DFT results

Crystal & Symmetry & System & Method & Adsorption energy of OH by BEEF-vdW [eV] & Adsorption energy of OOH by BEEF-vdW [eV] & Adsorption energy of OH less that of OOH by BEEF-vdW [eV] \\
\hline
Ba3Pt2Sb3 & Cmcm & (010) surface, slab: large & BEEF-vdW, on RPBE's structures & -0.98 & 2.06 & -3.038 \\